{"compound": "ordered Hf0.5Ti0.5GeO4", "space_group": "Cmmm", "method": "PET-OMAD-S (machine-learned potential)", "lowest optical phonon frequency at Γ (imaginary shown as negative) [cm^-1]": 97.16, "αV/3 (300 K) [×10⁻⁶ K⁻¹]": 4.908, "mean Gruneisen parameter ⟨γ⟩ (300 K)": 1.084, "Cp(300 K) [J/(mol K)]": 111.30, "entropy at 298.15 K [J/(mol K)]": 99.30}
{"compound": "B33 HfNi", "method": "PBEsol", "lowest optical phonon frequency at Γ (imaginary shown as negative) [cm^-1]": 94.18, "αV/3 (300 K) [×10⁻⁶ K⁻¹]": 8.228, "mean Gruneisen parameter ⟨γ⟩ (300 K)": 1.571, "Cp(300 K) [J/(mol K)]": 49.22, "entropy at 298.15 K [J/(mol K)]": 74.16}
{"compound": "Nowotny–Juza LiMgAs", "method": "PET-OMAD-S (machine-learned potential)", "lowest optical phonon frequency at Γ (imaginary shown as negative) [cm^-1]": 243.7, "αV/3 (300 K) [×10⁻⁶ K⁻¹]": 15.56, "mean Gruneisen parameter ⟨γ⟩ (300 K)": 1.187, "Cp(300 K) [J/(mol K)]": 68.43, "entropy at 298.15 K [J/(mol K)]": 81.66}
{"compound": "SrMgSi", "space_group": "Pnma", "method": "PBEsol", "lowest optical phonon frequency at Γ (imaginary shown as negative) [cm^-1]": 87.03, "αV/3 (300 K) [×10⁻⁶ K⁻¹]": 15.29, "mean Gruneisen parameter ⟨γ⟩ (300 K)": 1.352, "Cp(300 K) [J/(mol K)]": 71.25, "entropy at 298.15 K [J/(mol K)]": 95.64}